First-principles data

* C15H23NO (#5): r²SCAN+rVV10 shifted to the HSE06 gap n(0) 1.64, ε_inf 2.70, index of refraction at 589 nm 1.67, double refraction at long wavelengths 0.113, birefringence at 589 nm 0.126, constringence 38